Calculated properties

trigonal Hf11N24WY12 [P-3m1]
functional: DFT (r2SCAN)
bulk modulus: 225 GPa

anatase O2Ti, nearest-neighbor Vac_Ti–H_i pair
functional: DFT (r2SCAN)
remark: the host may rearrange around v_Ti–H_i(+1); the host may rearrange around v_Ti–H_i(0)
metastable (+1/0) donor level above the valence band: 1.26 eV

tetragonal Ba2CuInO3Te [P4/nmm]
functional: r2SCAN+rVV10
density: 6.77 g/cm3
E_compound − E_competing phases: 9 meV atom⁻¹
atomization energy per atom: 4.81 eV per atom

orthorhombic AlPd3 [Cmmm], fixed Ni3Al cell
functional: DFT (r2SCAN)
remark: doubtful
Fermi-surface average of vF: 5.428 10⁵ m/s

trigonal GeMg10Te12 [P3]
functional: DFT (r2SCAN)
ΔHf: -0.90 eV per atom

orthorhombic H2HfSe [Pmn21], uniaxially strained by +2% along [100], zero transverse strain
functional: DFT (r2SCAN)
frequency of the lowest Γ-point optical mode (negative values denote imaginary frequencies): 54.73 1/cm

Im-3m Ta(110) on P63/mmc Mg3BN3(10-10)
functional: r2SCAN+rVV10
remark: this method failed a lab check: work of separation
ideal work of separation: 2.14 J/m2

tetragonal Al4Ir5Mo2Ru [I4/mmm], ε_[100] = +1.6%, uniaxial
functional: DFT (r2SCAN)
cell volume per atom: 13.9 Å3/atom

zinc-blende ZnS [F-43m], Al on Zn's site next to Cl on S's site
functional: hybrid DFT (HSE06)
remark: the host may rearrange around Al_Zn–Cl_S(0)
metastable (+1/0) donor level above the valence band: 2.57 eV
metastable (+1/0) donor level below the conduction band: 0.80 eV

zinc-blende AsGa [F-43m]
functional: DFT (r2SCAN)
density: 5.28 g/cm3
E_compound − E_competing phases: -454 meV atom⁻¹
atomization energy per atom: 3.31 eV per atom
experimental value: density = 5.31 g/cm³ (cubic, 298 K), cohesive energy = 146 kcal/mol (ZnS type, atomization enthalpy at 298 K, thermochemical cycle)

monoclinic AlH6IO4 [C2/c], Se_I defect, 1 out of 4
functional: PET-OMat-S (machine-learned potential)
substitution energy E_sub: 1.97 eV

cubic HfN4Zr3 [Pm-3m]
functional: DFT (r2SCAN)
second-order elastic constant C11: 572 GPa
second-order elastic constant C12: 117 GPa
second-order elastic constant C44: 128 GPa